Simulation summary

When LiMnTeO₆ (P312, No. 149) is calculated with r²SCAN, the interband imaginary permittivity ε″ at 0.5 eV is 9.4, the interband imaginary permittivity ε″ at 0.75 eV is 6.4, the interband imaginary permittivity ε″ at 1 eV is 3.1, the interband imaginary permittivity ε″ at 1.25 eV is 2.2, the interband imaginary permittivity ε″ at 1.5 eV is 0.94 and the interband imaginary permittivity ε″ at 2 eV is 0.44.

We ran PET-OMat-S (machine-learned potential) on AgMnZnAsTe₄ (I4̄, No. 82) and found that its cell volume per atom is 32.2 Å3/atom.

We ran r2SCAN+rVV10 and HSE06 on SrMn2Sb2 (P-3m1) and found that its electronic part of the relative permittivity (εel) is 9.36, its vibrational part of the static dielectric constant is 3.69, its real part of the refractive index is 3.06, its optical anisotropy Δn is 0.003, its reflectance in the transparent region below the gap is 0.257 and its electronic polarizability is 24.4 Å³ per formula unit.

We ran HSE06@PBE on dipotassium hexabromoplatinate (K₂PtBr₆) (P4/mnc, No. 128) ((001) biaxial strain, ε = +0.75%) and found that its calculated minimum direct band gap is 2.378 eV.

When Pd6GeSi2 (P-6) is calculated with BEEF-vdW, the enthalpy of formation is -0.60 eV atom⁻¹.

When Hf4InAlN2 (P-6m2) is calculated with r²SCAN, the interband imaginary permittivity ε″ at 0.5 eV is 30, the interband imaginary permittivity ε″ at 0.75 eV is 20, the interband imaginary permittivity ε″ at 1 eV is 22, the interband imaginary permittivity ε″ at 1.25 eV is 27, the interband imaginary permittivity ε″ at 1.5 eV is 23 and the interband imaginary permittivity ε″ at 2 eV is 18.

We ran r2SCAN+rVV10 on the (11-1) surface of K6Si2OS6 (P21/c) (ending in half a plane of K over K, half a plane of K and S) and found that its out-of-plane displacement of outer potassium atoms (positive away from the slab centre) is -0.69 angstrom.

When Cs₂ZnSiS₄ (Fddd, No. 70) is calculated with r2SCAN+rVV10, the enthalpy of formation is -1.25 eV atom⁻¹.

When holes in hexagonal ZrO (P-62m) is calculated with HSE06 with spin–orbit coupling, the peak thermoelectric power factor per relaxation time at 900 K for a thermopower magnitude of 100 μV/K or more is 22 ×10¹⁰ W/(m K² s).

When KFeIrO6 (C2) is calculated with r2SCAN+U, the ⟨q_Bader⟩(K) is 0.90 e, the ⟨q_Bader⟩(Fe) is 1.95 e, the ⟨q_Bader⟩(Ir) is 2.42 e and the ⟨q_Bader⟩(O) is -0.88 e.

We ran r2SCAN+U on Cs3NiF7 (P4/mbm) and found that its E_above_hull is 0.0 meV/atom and its theoretical density is 4.61 g/cm3.

When p-type transport in In₂Te₂Se (Cc, No. 9) is calculated with r2SCAN with spin–orbit coupling, the Seebeck coefficient S at T = 300 K and doping concentration 1e+18 cm⁻³ is 428 μV/K, the Seebeck coefficient S at T = 300 K and doping concentration 1e+19 cm⁻³ is 243 μV/K, the Seebeck coefficient S at T = 300 K and doping concentration 1e+20 cm⁻³ is 116 μV/K and the Seebeck coefficient S at T = 300 K and doping concentration 1e+21 cm⁻³ is 39 μV/K.

We ran r²SCAN on Mg₂InCr₃S₈ (R3̄m, No. 166) and found that its magnetic moment is 0.00 μB per atom.

When Ba₄RhSe (C2/m, No. 12) is calculated with r2SCAN+rVV10, the second-order elastic constant C46 is 0.6 GPa.

When Ti₄S₅Te₃ (P3m1, No. 156) (uniaxially strained by +1.2% along [112̄0]) is calculated with LDA, the electronic density of states near the Fermi level (within about 0.4 eV) is 0.543 states/eV per atom, the elastic strain energy is 0.945 meV/atom and the stress along the uniaxial loading direction (positive for tension) is 1.123 GPa.

We ran r²SCAN on In₃Sn₃Bi (P1̄, No. 2) and found that its cell volume per atom is 28.1 Å3/atom.